DFT results

With r2SCAN+U, we obtain for WCoYNaO6 (P2_1, no. 4) a magnetic moment of 0.00 μB/atom.
With HSE06 hybrid DFT, we obtain for P on Al's site in amorphous Al2O3 (mean over sites) (remark: this method missed its lab check; a learned potential made the glass; often inside a band) an unrelaxed charge transition level from E_VBM, 0 → +1 in the 0 geometry of 0.20 eV and a 0 → +1 charge transition level below the conduction band bottom, atoms fixed in the relaxed structure of charge state 0 of 5.26 eV.
With r2SCAN meta-GGA, we obtain for NiAlS2 (nickel aluminum sulfide) (I2_12_12_1, no. 24) (T/K = 300) a median mean free path Λ of thermal energy carriers of 58 nm, a thermal-conductivity-weighted median phonon group velocity of 2.9 km/s and a median τph (heat carriers) of 18 ps.
With r2SCAN meta-GGA, we obtain for Mo2AsS2 (P2_1/m, no. 11) a real part of the dielectric function at 633 nm of 13 and an imaginary relative permittivity (2nk) at 633 nm of 10.
Calculations on Mg4W2O9 (magnesium tungsten oxide) (C2/c, no. 15) with r2SCAN+U shifted to the HSE06 gap yield a principal refractive index at 589 nm (axis inclined 32° to c) of 2.07, a real part of the refractive index at 589 nm with the electric field 33° off the a axis of 2.17 and a nb(589 nm) of 2.20.
With r2SCAN+rVV10, we obtain for CaCd5Cl12 (calcium cadmium chloride) (C2/m, no. 12) a CBM effective mass of 0.42 m_e.
Calculations on K2BP2O8 (I-42d, no. 122) with r2SCAN meta-GGA yield a magnetization of 0.061 T and a spin polarization ratio at the Fermi level of -100 %.
With r2SCAN meta-GGA, we obtain for Ne_i in Gd3Y5O12 (gadolinium yttrium oxide) (P1, no. 1) a Ne–host binding energy for a single guest atom of -1.28 eV, a relaxation volume of one Ne interstitial of 5.5 Å^3 and a Ne-induced change in net cell magnetic moment (one atom added) of 0.00 Bohr magnetons.
With r2SCAN meta-GGA, we obtain for intermetallic Ti5RhPt4 (P4/mmm, no. 123) a maximum sphere-projected spin moment of 0.62 Bohr magnetons.
With r2SCAN meta-GGA, we obtain for Cr3Ni12Zn (P4/mmm) an atomic volume of 11.0 Å³/atom.
Calculations on C8H9BO5 (P-1, no. 2) with r2SCAN+rVV10 yield a number of 2p electrons per carbon atom in filled states of 2.7, a centre of gravity of the occupied C 2p states with respect to the top of the valence band of -4.46 eV, a number of 1s electrons per hydrogen atom in filled states of 0.6, a centre of gravity of the occupied H 1s states with respect to the top of the valence band of -5.64 eV, a number of 2p electrons per boron atom in filled states of 1.3 and a centre of gravity of the occupied B 2p states with respect to the top of the valence band of -4.69 eV.
Calculations on p-type carriers in PbC4NH5S2 (P-1, no. 2) with HSE06 + spin-orbit coupling yield a thermoelectric power (TEP) at 900 K with doping of 1e+18 per cubic centimetre of 712 μV K⁻¹, a thermoelectric power (TEP) at 900 K with doping of 1e+19 per cubic centimetre of 514 μV K⁻¹, a thermoelectric power (TEP) at 900 K with doping of 1e+20 per cubic centimetre of 316 μV K⁻¹ and a thermoelectric power (TEP) at 900 K with doping of 1e+21 per cubic centimetre of 119 μV K⁻¹.
Calculations on C22H24S2 (P-1) (at 1.5 GPa) with HSE06+D3 (remark: doubtful) yield a CBM effective mass of 4.44 m_e.
With r2SCAN meta-GGA, we obtain for YPd6Au2 (P42/mnm) a plasma frequency ωp of 4.09 eV, a vF,rms of 5.53 ×10⁵ m/s, a ρλ of 18.2 ×10⁻¹⁶ Ω m², a minimum plasma energy ħω_p of 3.53 eV, a Drude plasma energy (maximum over directions) of 4.34 eV and a figure of merit ρλ along the optimal transport axis of 16.5 ×10⁻¹⁶ Ω m².
Calculations on MnBrCl (C2/m) with r2SCAN+U+rVV10 yield an atomic volume of 24.9 Å³/atom.
With r2SCAN meta-GGA, we obtain for Fe6GaGe (iron gallium germanide) (P-6m2, no. 187) ((0001)-plane biaxial strain: -3%) an atomic volume of 11.7 Å³/atom.
With r2SCAN meta-GGA, we obtain for the (210) face of lime (calcia) (a half-occupied layer of CaO termination above CaO) a theoretical band gap at the surface of 3.09 eV.
With r2SCAN meta-GGA, we obtain for PdCs2I2Cl4 (I4/mmm, no. 139) a Cs rms vibrational amplitude per axis at 0 K of 5.3 pm and a Cs rms vibrational amplitude per axis at room temperature of 16.8 pm.
Calculations on TiAg5Hg (Pmma) with r2SCAN meta-GGA yield a volumetric mass density of 10.53 g/cc, an energy relative to competing phases of 17 meV per atom and a density of states at the Fermi level of 0.37 per eV per atom.
With r2SCAN+rVV10, we obtain for PuKTeCl2 (Cmcm, no. 63) a zz component of the K electric-field-gradient tensor in its principal axis system of -1.23 ×10²¹ V/m², a η of the EFG at K of 0.47, a magnitude of the K quadrupole coupling constant of 1.80 MHz, a highest NQR transition frequency for K of 0.930 MHz and a zz component of the Te electric-field-gradient tensor in its principal axis system of -6.21 ×10²¹ V/m².
With r2SCAN meta-GGA, we obtain for magnesium orthogermanate (I-42d, no. 122) ((001)-plane biaxial strain: +3%) a strain energy per atom of 8.566 meV per atom and an average in-plane stress (tensile positive) of 4.088 GPa.
With r2SCAN+rVV10, we obtain for Rb2Cr2SnSe6 (rubidium chromium tin selenide) (C2/m, no. 12) a mean Bader atomic volume of rubidium of 28.4 Å^3, a mean Bader atomic volume of chromium of 10.8 Å^3, a mean Bader atomic volume of tin of 16.7 Å^3 and a mean Bader atomic volume of selenium of 32.4 Å^3.
With r2SCAN+rVV10, we obtain for MnSnS4 (manganese tin sulfide) (P2/m, no. 10) an atomic volume of 21.1 Å³/atom.
With r2SCAN+rVV10, we obtain for MnSn4 (I4/mmm) a plasma frequency anisotropy ωp,mid/ωp,max along the principal axes of 1, a total solar absorptance of a smooth, flat surface of 29 %, a visible light transmittance of a film 10 nm thick of 19 %, a localised surface plasmon Q factor (−ε1/ε2) for 1550 nm light of 1.19, a R(1550 nm) of 86 % and a reflectance contrast between polarisations at 1550 nm of 6 points.